Simulation summary

r²SCAN+U run on Ac3Al2TiO9 (C2/m) finished: magnetic moment = 0.00 μB/formula unit
r²SCAN+rVV10 run on Ga2AlAs3 (I-4m2) finished: net moment per formula unit = 0.00 μB
r2SCAN run on SrCaNd2Co4 (Pm) (remark: 4f moments left out) finished: net moment = 0.00 μB/formula unit
r2SCAN run on CaPdO3 (P21/m) finished: magnetic moment = 0.00 μB/formula unit
r2SCAN run on Zn2TaN3 (Cmc21) finished: net moment per formula unit = 0.00 μB
HSEsol run on Mg11Cd4ZnTe16 (I-42m) finished: magnetic moment = 0.00 μB/formula unit
r²SCAN+rVV10 run on LiYZnPo3 (Cmc21) finished: net magnetic moment = 0.00 μB per formula unit
HSEsol run on Cs7CuPt4Br8Cl16 (Cm) finished: M_tot per f.u. = 0.00 μB
HSE06 run on AgErS2 (R-3m) (remark: another spin order may be lower) finished: magnetic moment = 3.0 μB per formula unit
r2SCAN run on Li3Ga5Si2 (P-4m2) finished: net moment per formula unit = 0.00 μB
WC run on MnMoGe2 (P21) (remark: another spin order may be lower) finished: magnetic moment per formula unit = 2.44 μB
PBE run on La2RhI2 (R-3m) finished: total spin moment per formula unit = 0.00 μB
vdW-DF3-opt2 run on TlSbO3 (R-3) finished: magnetic moment per formula unit = 0.00 μB
HSE06 run on KRbMn2F6 (Fm-3m) finished: total magnetic moment = 0.00 μB/formula unit
r²SCAN+rVV10 run on PtNi4 (I4/mmm) (remark: another spin order may be lower) finished: net magnetic moment = 3.33 μB/formula unit
HSE06 run on cubic perovskite BaNpO3 (remark: other calculations of this phase find no net moment) finished: net magnetic moment = 3.0 μB per formula unit